DFT results

Formula, Space group, Theory, Remark, Net moment [μB/formula unit]
Ti4GeSb2, "I4/mcm, no. 140", r2SCAN, the magnetic order is undecided, 0.00
calcium difluoride, "P6/mmm, no. 191", r2SCAN, -, 0.00
K4ThO4, "P-1, no. 2", r2SCAN, -, 0.00
FeCo2Ga4, "I4/mmm, no. 139", OFR2, -, 0.00
SrZrO3, P63/mmc, r2SCAN, -, 0.00
Hg3TaSe2F6, "P-3m1, no. 164", r2SCAN+rVV10, -, 0.00
HoFe2Sn2, "I4/mmm, no. 139", PBEsol+U, another spin order may be lower, 9.01
Sr2Zn2O(BO3)2, "P-3, no. 147", r2SCAN+rVV10, -, 0.00
Fr2MnTiS4, Fddd, r2SCAN+rVV10, -, 0.00
antiperovskite Ce3InC, -, r2SCAN, -, 2.57
neptunium(III) fluoride, "P63/m, no. 176", WC, another spin order may be lower, 4.0
Ca3Cu4Si, "Cmcm, no. 63", r2SCAN, -, 0.00